First-principles data

DFT (r2SCAN) gives Ga4CoCa (space group Pmma) a shear modulus of 51.9 GPa, a Young's modulus of 128 GPa, a Poisson ratio of 0.23, a density of 6.16 g/cm³, a hydrostatic bulk modulus of 79.5 GPa and a universal anisotropy index of 0.33.
r²SCAN+rVV10 gives C10H10Cl4MnN2 (space group C2/c) a shear modulus of 8.8 GPa, a Young's modulus of 23.9 GPa, a Poisson ratio of 0.36, a density of 1.96 g/cm³, a hydrostatic bulk modulus of 24.9 GPa and a universal anisotropy index of 7.0.
r²SCAN+U predicts that nickel fluosilicate (space group R-3) has a shear modulus of 46 GPa and a Young's modulus of 103 GPa.
DFT (r2SCAN) predicts that V6Fe3B (space group Cmcm) has a shear modulus of 104 GPa and a Young's modulus of 256 GPa.